Computed values

MgSnSb2 in I-42d, holes by HSE06 with spin–orbit coupling → thermoelectric power (TEP) at 900 K with doping of 1e+18 per cubic centimetre 539 μV/K, thermoelectric power (TEP) at 900 K with doping of 1e+19 per cubic centimetre 389 μV/K, thermoelectric power (TEP) at 900 K with doping of 1e+20 per cubic centimetre 206 μV/K, thermoelectric power (TEP) at 900 K with doping of 1e+21 per cubic centimetre 79 μV/K
ScAl2 intermetallic in P6_3/mmc by HSE06 → electronic DOS in a window of about ±0.4 eV centered on the Fermi energy 0.468 states/eV per atom
Cu4CdZnSn2S8 in P-42m, (110) surface, ending in Cu4S4 over CdZnSn2S4, from the bulk band edges by r2SCAN → VBM depth below vacuum 5.69 eV
BiIn3S4 (bismuth indium sulfide) in Cc, Bi antisite on the In site, Wyck. 4a, frac. coords. 0.03 0.39 0.78 by r2SCAN+rVV10 with HSE06 band edges (remark: further charges may be stable; From another starting structure this defect rearranged the whole cell, so a lower form exists, its energies are upper limits, and its levels may be wrong) → luminescence band width at room temperature for capture of a hole by the defect with charge 0 0.32 eV
ReS2O9Cl in P-1 by r2SCAN+rVV10 → electron effective mass at 13° from [110] 8.2 m₀
TiMoP (titanium molybdenum phosphide) in P-62m by r2SCAN → ωp 2.42 eV, root-mean-square Fermi velocity 3.09 ×10⁵ m/s, λ × ρ0 28.6 ×10⁻¹⁶ Ω m², minimum plasma energy ħω_p 2.00 eV, maximum Drude plasma frequency 3.11 eV, figure of merit ρλ along the optimal transport axis 17.7 ×10⁻¹⁶ Ω m²
V2Fe in Fmmm by r2SCAN (remark: doubtful) → lowest ω_opt(Γ) (< 0 if imaginary) 169.6 1/cm
Rb3BeCl5 (rubidium beryllium chloride) in I4/mcm by r2SCAN+rVV10 → Vzz(Be) -0.014 ×10²¹ V/m², (Vxx − Vyy)/Vzz at the Be site 0.00, magnitude of CQ(Be) 0.018 MHz, highest NQR transition frequency for Be 0.009 MHz